DFT results

D019 Ni3In, manganese dissolved at low concentration by r2SCAN (remark: it replaces Ni; with a chemical potential of 0.0 eV for the replaced atom) → heat of solution from its element -0.33 eV
LiTbGe (#189), tantalum dissolved at low concentration by r2SCAN (remark: it replaces Li; with a chemical potential of -0.42 eV for the replaced atom) → heat of solution from its element 1.39 eV
Ti6C2O (#136), dilute point defect N_O by r2SCAN (remark: with a chemical potential of -6.04 eV for the replaced atom) → heat of solution from its element -4.33 eV
L12 FeNi3 (Pm-3m), dilute Sn solute by r2SCAN (remark: it replaces Fe; with a chemical potential of -0.51 eV for the replaced atom) → heat of solution from its element -0.04 eV
ThSi2-type YSi2 (#141), selenium dissolved at low concentration by r2SCAN (remark: it replaces Si; with a chemical potential of 0.0 eV for the replaced atom) → heat of solution from its element 0.15 eV
hcp Ru, copper dissolved at low concentration by r2SCAN (remark: it replaces Ru) → heat of solution from its element 0.95 eV, heat of solution at saturation 0.95 eV, change of volume -1.2 Å³ per solute atom, strongest binding with a neighbouring vacancy 0.19 eV
Hf3Cu4Si2 (#189), antimony dissolved at low concentration by r2SCAN (remark: it replaces Si; with a chemical potential of -1.57 eV for the replaced atom) → heat of solution from its element -0.25 eV
V3Te4 (C2/m), dilute Cu solute by r2SCAN (remark: it replaces V; with a chemical potential of -0.92 eV for the replaced atom) → heat of solution from its element 0.37 eV
TaAs (#109), silicon dissolved at low concentration by r2SCAN (remark: it replaces As; with a chemical potential of -0.99 eV for the replaced atom) → heat of solution from its element -0.23 eV
TiNiSi-type MnCoSi, magnesium dissolved at low concentration by r2SCAN (remark: it replaces Mn; with a chemical potential of -0.43 eV for the replaced atom) → heat of solution from its element 0.48 eV
α-Ta2C (#164), platinum dissolved at low concentration by r2SCAN (remark: it replaces Ta; with a chemical potential of -0.64 eV for the replaced atom) → heat of solution from its element 1.69 eV
Zr2Co2In (#127), silicon dissolved at low concentration by r2SCAN (remark: it replaces Co; with a chemical potential of -0.11 eV for the replaced atom) → heat of solution from its element -1.34 eV
hexagonal Mn3Sn (P63/mmc), dilute W solute by r2SCAN (remark: it replaces Mn; with a chemical potential of 0.0 eV for the replaced atom) → heat of solution from its element 0.85 eV
RuIr3O8 (Immm), dilute Si solute by r2SCAN (remark: it replaces Ru; with a chemical potential of -1.47 eV for the replaced atom) → heat of solution from its element -5.41 eV
Heusler Co2MnSi (Fm-3m), dilute V solute by r2SCAN (remark: it replaces Mn; with a chemical potential of -1.0 eV for the replaced atom) → heat of solution from its element -1.19 eV
fcc Al, tin dissolved at low concentration by r2SCAN (remark: it replaces Al) → heat of solution from its element 1.14 eV, heat of solution at saturation 1.14 eV, change of volume 11.0 Å³ per solute atom, strongest binding with a neighbouring vacancy 0.31 eV